First-principles data

Compound, Symmetry, System, Theory, Remark, Result
Cs2OsF6, "I4/mmm, tetragonal", -, HSE, -, theoretical energy band gap 2.35 eV
Li2MgBr4, "Cmmm, orthorhombic", Sc-on-Mg substitution, r²SCAN with HSE06 band edges, -, zero-phonon transition energy for hole capture by the q = 0 defect 4.09 eV; reorganization energy for hole capture by the q = 0 defect 0.77 eV; mean energy of the phonons coupled to hole capture by a centre of charge 0 26 meV; lower-bound Huang-Rhys factor for capture of a hole by the defect with charge 0 29.1; crossing-point barrier for nonradiative multiphonon hole capture by the center in charge state 0 3.58 eV; vertical emission energy for radiative hole capture by the 0 state 3.32 eV
Tl3IBrF, "P2_1/m, monoclinic", -, r²SCAN with spin–orbit coupling, -, r2SCAN+SOC band gap 2.63 eV
Na2MgSi, "P4/nmm, tetragonal", -, HSE06+D3, -, theoretical min. direct gap 0.94 eV; crystallographic density Dx 2.12 g cm⁻³; energy relative to competing phases -19 meV/atom
Imm2 Cu2SnTe3(101) on Pnma Ca3SiO(110), -, -, r²SCAN+rVV10 with HSE06 band edges, this method failed a lab check: a barrier's change between two metals on one substrate, Schottky barrier to the conduction band 0.778 eV; Schottky barrier to the valence band -0.225 eV
Ge2H12B2N2, "P2_1/c, monoclinic", at 3 GPa, rVV10, -, electron effective mass m* 0.58 m₀
C15H11ClN2O3, "P-1, triclinic", -, r²SCAN+rVV10, -, mean atomic volume 10.5 Å^3/atom
Sc2B2O, "Amm2, orthorhombic", -, r²SCAN, the magnetic order is undecided, largest atomic magnetic moment 0.15 μ_B; spontaneous magnetization 0.10 T; abs(P(EF)) 24 %
C5H9N9O2S, "P-1, triclinic", -, r²SCAN+rVV10, -, incompressibility 18 GPa
NbRuO4, "Cmmm, orthorhombic", "(1,1) superlattice", r²SCAN, -, average DOS within approximately ±0.4 eV of the Fermi level 0.644 states/eV per atom
VIrCoSn, "F-43m, cubic", at the lattice parameters of MnIrCoSn, r²SCAN, -, average DOS within approximately ±0.2 eV of the Fermi level 0.521 states/eV per atom; ⟨vF⟩ 2.201 10⁵ m/s; spin polarization around the Fermi energy 99.98 %; largest on-site spin moment 1.552 μ_B
Ag(001) on BaO-terminated BaSnO3(001), -, -, r²SCAN+rVV10 with HSE06 band edges, -, Schottky barrier to the conduction band 0.19 eV